First-principles data

[PET-OMat-S (machine-learned potential)] NiAl [P6̄m2]: volume of the unit cell = 25.01 Å³, number of formula units Z = 1
[r²SCAN+D3(BJ)] W₃MoS₇O [Pm]: unit cell volume (12 atoms) = 207.9 Å³
[DFT (PBEsol)] NbRuMo4 [Cmmm]: unit cell volume (12 atoms) = 184.2 Å³, volume per atom = 15.35 Å³
[DFT (PBE)] Y3Ga2AlN6 [Cm]: unit cell volume (24 atoms) = 353.3 Å³
[DFT (PBE)] Ga2AlAs3 [Imm2]: unit cell volume (Z = 2) = 286.2 Å³
[r²SCAN+D4] Y₂Bi₂As₂Se₃ [P3̄m1]: unit cell volume = 247.0 Å³, number of formula units Z = 1
[PET-OMAD-S (machine-learned potential)] BaSrZn₂Sn₂ [P3̄m1]: cell volume = 172.0 Å³, number of formula units Z = 1
[r2SCAN meta-GGA] Pr₃Al₃V₂O₁₂ [Ia3̄d]: conventional cell volume = 1954 Å³, number of formula units Z = 8
[optPBE-vdW] As₄Se₅ [P2₁/m]: cell volume V (18 atoms) = 530.8 Å³
[PBE+D3(BJ)] CuBr [P63/mmc]: volume of the unit cell (Z = 2) = 85.47 Å³
[r²SCAN+rVV10] AuIn₅Te₈ [C2]: volume of the conventional unit cell (Z = 2) = 970.8 Å³
[r²SCAN+rVV10] La₆Se₅ [C2/m]: unit cell volume (22 atoms) = 663.7 Å³
[DFT (PBEsol)] TlGaSb2 [P-4m2]: unit cell volume = 129.7 Å³, number of formula units Z = 1
[HSEsol] RbScSe₂ [R3̄m]: unit cell volume (hexagonal axes) = 319.9 Å³, number of atoms in the cell = 12
[HSE06+D3] Zr3Pt2S7Se3 [P3m1]: conventional cell volume (15 atoms) = 330.8 Å³
[revPBE] A15 Ti₃Au: unit cell volume = 135.9 Å³, number of atoms in the cell = 8, volume per atom = 16.99 Å³
[r²SCAN+rVV10] HgO [I4/mmm]: unit cell volume (Z = 2) = 57.31 Å³
[PET-OMat-S (machine-learned potential)] AuIn5 [P4/mmm]: unit-cell volume = 154.5 Å³, number of atoms in the cell = 6
[r2SCAN meta-GGA] In5Al2Sb3As4 [R3m]: conventional cell volume (hexagonal axes) = 1245 Å³, number of formula units Z = 3
[rev-vdW-DF2] SnGeC₈ [R3m]: volume of the unit cell (hexagonal axes, 30 atoms) = 268.4 Å³, volume per atom = 8.946 Å³
[PET-OMAD-S (machine-learned potential)] Ti₆InSn [Pm3̄]: cell volume V (8 atoms) = 138.4 Å³
[PET-OMAD-S (machine-learned potential)] NbSiC₂ [Pm]: unit cell volume (Z = 5) = 243.7 Å³
[PET-MAD-S 1.6 (machine-learned potential)] PdCu₃ [I4/mmm]: conventional cell volume (8 atoms) = 99.26 Å³
[DFT (PBEsol)] RaSnO₃ [Pm3̄m]: cell volume = 72.46 Å³, number of formula units Z = 1